At the r2SCAN level, La₃PtSi₆ (Cmcm, #63) shows a unit cell volume (40 atoms) of 837.2 Å³. According to r2SCAN, LuBi(BO3)2 (P21) has a volume of the conventional unit cell of 238.0 Å³ and a number of atoms in the cell of 20. At the PET-MAD-S 1.6 (machine-learned potential) level, Nb₂Si₄TaW₄Zr (Amm2, #38) shows a unit cell volume of 368.8 Å³ and a number of formula units Z of 2. At the PBE level, LiNiO6I (P312) shows a unit-cell volume (Z = 1) of 103.2 Å³. According to PBEsol, CoGaZr₄ (P4/mcc, #124) has a volume of the unit cell (Z = 2) of 225.5 Å³. At the r2SCAN+D3(BJ) level, SnS₂ (stannic sulfide) (R-3m, #166) shows a unit cell volume (hexagonal axes, Z = 9) of 621.5 Å³ and a volume per atom of 23.02 Å³. At the r2SCAN level, Ca₂Pt₄Y₃ (P2₁/c, #14) shows a volume of the unit cell of 424.4 Å³ and a number of formula units Z of 2. At the LAK level, NiRuTaZn (F-43m, #216) shows a unit-cell volume (Z = 4) of 230.7 Å³. At the PBEsol level, O₈PbSnZr₂ (Cmm2, #35) shows a volume of the conventional unit cell (Z = 2) of 311.6 Å³. According to PBEsol, 3R-AgO₂Sc has a unit-cell volume (hexagonal axes, 12 atoms) of 162.9 Å³. According to PET-OMat-S (machine-learned potential), Au₅CoIn₂ (Pm, #6) has a unit cell volume of 143.9 Å³ and a number of atoms in the cell of 8. At the PBEsol level, NbSi₄TiW₂ (Pmm2, #25) shows a conventional cell volume of 117.7 Å³, a number of atoms in the cell of 8 and a volume per atom of 14.72 Å³. According to MACE-MPA-0 (machine-learned potential), Cd₂S₃Zn (P3m1, #156) has a unit-cell volume of 145.2 Å³ and a number of formula units Z of 1. At the PET-MAD-S 1.6 (machine-learned potential) level, CdMgSe₃Zn (Imm2, #44) shows a volume of the conventional unit cell of 310.2 Å³, a number of atoms in the cell of 12 and a volume per atom of 25.85 Å³. According to PET-MAD-S 1.6 (machine-learned potential), C₂Zr₃ (P6₃/mmc, #194) has a conventional cell volume (Z = 2) of 160.4 Å³. According to rev-vdW-DF2, Ba2N (R-3m) has a unit cell volume (hexagonal axes) of 319.9 Å³ and a number of formula units Z of 3. According to r2SCAN, ReRh (Pmma) has a conventional cell volume of 112.4 Å³ and a number of formula units Z of 4. According to r2SCAN+rVV10, AuTlI4 (C2/m) has a cell volume (12 atoms) of 473.2 Å³. According to HSE06, Sc3Mo (Immm) has a unit-cell volume (8 atoms) of 168.3 Å³. According to AM05, Ca₂SnO₄ (dicalcium stannate) (Pbam, #55) has a unit cell volume (Z = 2) of 182.8 Å³ and a volume per atom of 13.05 Å³. According to PBE, cubic Laves phase ytterbium dialuminide has a cell volume V (Z = 8) of 489.1 Å³ and a volume per atom of 20.38 Å³. At the PET-OMAD-S (machine-learned potential) level, SiV (Cmmm, #65) shows a unit-cell volume of 50.34 Å³ and a number of atoms in the cell of 4. According to HSE06, AlInSe₂ (Cm, #8) has a unit cell volume of 454.1 Å³ and a number of formula units Z of 4. According to MACE-MPA-0 (machine-learned potential), AlB₅In₂N₈ (P3m1, #156) has a cell volume (16 atoms) of 138.0 Å³. At the PBEsol level, GeTe2 (I-42d) shows a unit cell volume (12 atoms) of 377.0 Å³. According to optB88-vdW, B₄NPSb₂ (R3m, #160) has a unit cell volume (hexagonal axes) of 336.0 Å³ and a number of formula units Z of 3. According to r2SCAN, GeMoSi (I4mm, #107) has a unit cell volume (6 atoms) of 85.14 Å³ and a volume per atom of 14.19 Å³. At the MS2 level, CrC₆O₆ (hexacarbonylchromium(0)) (Pnma, #62) shows a volume of the unit cell of 875.2 Å³ and a number of atoms in the cell of 52. At the r2SCAN level, Hf2In2C (R-3m) shows a conventional cell volume (hexagonal axes, 15 atoms) of 291.5 Å³ and a volume per atom of 19.44 Å³. According to r2SCAN, IrRhSi₂ (P2₁/m, #11) has a unit cell volume of 110.9 Å³ and a number of formula units Z of 2. At the r2SCAN level, defect stannite zinc gallium sulfide shows a unit-cell volume of 291.2 Å³ and a number of formula units Z of 2. According to PBE, BaSrHfZrO6 (F-43m) has a unit cell volume of 588.4 Å³ and a number of formula units Z of 4.